Computed values

| formula | space group | theory | Fermi-level DOS including spin-orbit effects [per eV per atom] |
|---|---|---|---|
| ordered HgSn0.5Ge0.5As2 | I-4 | r²SCAN+rVV10 | 0.004 |